First-principles data

According to r2SCAN, Pt5 Sc1 in #65 has a real part of the dielectric constant at a wavelength of 633 nm of -1.9 and an optical dielectric constant (imaginary part, 633 nm) of 26.
According to r2SCAN, Co2 Ga2 Sn1 in #164 has a real part of the dielectric constant at a wavelength of 633 nm of 4.5 and an optical dielectric constant (imaginary part, 633 nm) of 14.
At the r2SCAN level, Ag1 Al12 Y4 in #229 shows a real part of the dielectric constant at a wavelength of 633 nm of -2.1 and an optical dielectric constant (imaginary part, 633 nm) of 28.
At the r2SCAN level, Al9 Ca3 Pd2 in #71 shows a real part of the dielectric constant at a wavelength of 633 nm of -5.2 and an optical dielectric constant (imaginary part, 633 nm) of 23.
At the r2SCAN level, Al2 Ni1 Tb1 in #63 shows a real part of the dielectric constant at a wavelength of 633 nm of -0.58 and an optical dielectric constant (imaginary part, 633 nm) of 19.
At the r2SCAN level, Ag1 Au4 Sc1 in #12 shows a real part of the dielectric constant at a wavelength of 633 nm of -3.4 and an optical dielectric constant (imaginary part, 633 nm) of 13.
At the r2SCAN level, As1 Ta3 in #82 shows a real part of the dielectric constant at a wavelength of 633 nm of 2.6 and an optical dielectric constant (imaginary part, 633 nm) of 25.
At the r2SCAN level, Cu15InAl4 in P4/mmm shows a real part of the dielectric constant at a wavelength of 633 nm of -8.1 and an optical dielectric constant (imaginary part, 633 nm) of 2.5.
According to r2SCAN, C2 Ga1 Nb3 in #194 has a real part of the dielectric constant at a wavelength of 633 nm of -1.1 and an optical dielectric constant (imaginary part, 633 nm) of 35.
According to r2SCAN, Hf1 Ni3 in #194 has a real part of the dielectric constant at a wavelength of 633 nm of 3.5 and an optical dielectric constant (imaginary part, 633 nm) of 31.
According to r2SCAN, B2 C1 Pd2 Y1 in #139 has a real part of the dielectric constant at a wavelength of 633 nm of 2.6 and an optical dielectric constant (imaginary part, 633 nm) of 8.6.
According to r2SCAN, TiPdZnIn in F-43m has a real part of the dielectric constant at a wavelength of 633 nm of 2.5 and an optical dielectric constant (imaginary part, 633 nm) of 13.
According to r2SCAN, Cu3Au-type Pd₃Pb has a real part of the dielectric constant at a wavelength of 633 nm of -16 and an optical dielectric constant (imaginary part, 633 nm) of 36.
At the r2SCAN level, Ir1 Ni2 Pt1 in #123 shows a real part of the dielectric constant at a wavelength of 633 nm of -24 and an optical dielectric constant (imaginary part, 633 nm) of 29.
According to r2SCAN, MgAu2In in P2/m has a real part of the dielectric constant at a wavelength of 633 nm of -31 and an optical dielectric constant (imaginary part, 633 nm) of 23.
According to r2SCAN, Hf3 In1 in #221 has a real part of the dielectric constant at a wavelength of 633 nm of -10 and an optical dielectric constant (imaginary part, 633 nm) of 23.
At the r2SCAN level, Ge1 Pd2 Sm1 in #62 shows a real part of the dielectric constant at a wavelength of 633 nm of 1.5 and an optical dielectric constant (imaginary part, 633 nm) of 24.
At the r2SCAN level, As3 Nb4 in #63 shows a real part of the dielectric constant at a wavelength of 633 nm of 0.88 and an optical dielectric constant (imaginary part, 633 nm) of 21.
According to r2SCAN, Cu1 Ge3 La1 Sr1 in #69 has a real part of the dielectric constant at a wavelength of 633 nm of 7.4 and an optical dielectric constant (imaginary part, 633 nm) of 16.
At the r2SCAN level, S4 V3 in #176 shows a real part of the dielectric constant at a wavelength of 633 nm of 5.9 and an optical dielectric constant (imaginary part, 633 nm) of 7.5.
According to r2SCAN, Ca1 Mg2 Zn3 in #194 has a real part of the dielectric constant at a wavelength of 633 nm of -24 and an optical dielectric constant (imaginary part, 633 nm) of 21.
According to r2SCAN, Ga1 La1 Mg2 Sn1 in #107 has a real part of the dielectric constant at a wavelength of 633 nm of -0.08 and an optical dielectric constant (imaginary part, 633 nm) of 19.
According to r2SCAN, Ag1 Mg3 Pt2 in #123 has a real part of the dielectric constant at a wavelength of 633 nm of -15 and an optical dielectric constant (imaginary part, 633 nm) of 11.
At the r2SCAN level, Ca1 La1 Zn2 in #225 shows a real part of the dielectric constant at a wavelength of 633 nm of -3.9 and an optical dielectric constant (imaginary part, 633 nm) of 21.